First-principles data

HgNp2Cl6 (space group C2/m); r²SCAN+rVV10; average QTAIM charge of Hg: 0.02 e; average QTAIM charge of Np: 2.09 e; average QTAIM charge of Cl: -0.70 e
KGd(SO4)2·H2O (space group P21/c); r²SCAN; average QTAIM charge of K: 0.91 e; average QTAIM charge of Gd: 2.33 e; average QTAIM charge of H: 0.64 e; average QTAIM charge of S: 4.09 e; average QTAIM charge of O: -1.41 e
AgZn3 (space group Imm2); r²SCAN; average QTAIM charge of Ag: -0.31 e; average QTAIM charge of Zn: 0.10 e
LaAuZn11 (space group C2/m); r²SCAN; average QTAIM charge of La: 1.40 e; average QTAIM charge of Au: -1.03 e; average QTAIM charge of Zn: -0.03 e